rhombohedral Pb1 Sb2 Te4 (space group R-3m) | vdW-DF-cx | cell volume V (hexagonal axes, 21 atoms): 680.4 Å³ | volume per atom: 32.40 Å³
L-Mg2NF | PET-OMat-S+D3(BJ) (machine-learned potential) | unit cell volume (16 atoms): 174.1 Å³ | volume per atom: 10.88 Å³
RbZn2Sb2 (space group I4/mmm) | DFT-r2SCAN | volume of the unit cell: 289.6 Å³ | number of formula units Z: 2
ScFeO3 (space group Amm2) | DFT-r2SCAN (remark: not the ground state) | unit-cell volume: 128.6 Å³ | number of formula units Z: 2
orthorhombic Ge4 Ti1 V1 (space group F222) | DFT-r2SCAN | cell volume: 362.8 Å³ | number of atoms in the cell: 24 | volume per atom: 15.12 Å³
monoclinic As1 Ca2 Li8 P3 (space group Pm) | DFT-r2SCAN | cell volume: 235.9 Å³ | number of atoms in the cell: 14 | volume per atom: 16.85 Å³
rhombohedral Hg2 O6 Rh1 Ta1 (space group R3) | DFT-r2SCAN | cell volume (hexagonal axes): 394.5 Å³ | number of atoms in the cell: 30
tetragonal C1 N1 Nb1 Zr1 (space group P4mm) | MACE-MPA-0 (machine-learned potential) | unit cell volume: 191.0 Å³ | number of atoms in the cell: 16
tetragonal Ge1 Si3 (space group I-42d) | LAK | volume of the conventional unit cell (16 atoms): 339.5 Å³
Sc2Ru3Al (space group Cmmm) | DFT-r2SCAN | conventional cell volume (Z = 2): 183.2 Å³
Bi2YS4I (space group C2/m) | DFT-r2SCAN (remark: doubtful: it relaxed to a cell whose proportions differ from the given one's by over 8%) | volume of the conventional unit cell (16 atoms): 445.1 Å³
trigonal C4 Hf1 Sn2 Ti1 (space group P3m1) | optPBE-vdW | cell volume V: 126.0 Å³ | number of atoms in the cell: 8
tetragonal Cu1 F2 Li1 Pb2 S2 (space group P-4m2) | DFT-HSE06 | cell volume (Z = 1): 138.9 Å³ | volume per atom: 17.36 Å³
hexagonal Cu1 Hf6 Se1 Te1 (space group P-6) | DFT-r2SCAN | conventional cell volume (9 atoms): 177.9 Å³
rhombohedral N2 Ti1 Zr1 (space group R-3m) | PET-MAD-S 1.6 (machine-learned potential) | unit cell volume (hexagonal axes, 24 atoms): 260.1 Å³
orthorhombic Al4 Mn3 (space group Immm) | DFT-r2SCAN | cell volume (14 atoms): 201.7 Å³ | volume per atom: 14.41 Å³
Cd3Al2GaSb3Te3 (space group Cm) | PET-MAD-S 1.6 (machine-learned potential) | cell volume V (Z = 2): 769.4 Å³
tetragonal Au4 Si1 (space group I-42m) | DFT (LDA) | unit-cell volume (10 atoms): 172.3 Å³
defect chalcopyrite CdGa2S4 (space group I-4) | SCAN | cell volume (Z = 2): 317.4 Å³
Ga1 Sb1 | DFT (LDA) | cell volume (Z = 4): 220.6 Å³ | volume per atom: 27.57 Å³
kotoite-type Mg3(BO3)2 | r²SCAN+rVV10 | unit cell volume (Z = 2): 202.4 Å³
monoclinic H2 Mn2 O6 S1 (space group C2/c) | r²SCAN+U+rVV10 | cell volume V: 462.9 Å³ | number of formula units Z: 4
trigonal Ag9 In5 (space group P3m1) | PET-OMAD-S (machine-learned potential) | conventional cell volume: 272.3 Å³ | number of formula units Z: 1
hexagonal Lu1 Na1 O2 (space group P63/mmc) | DFT-r2SCAN | unit-cell volume: 105.8 Å³ | number of atoms in the cell: 8